First-principles data

We ran r2SCAN on HfCuGa (space group P63/mmc) and found that its magnetic moment is 0.00 μB per formula unit.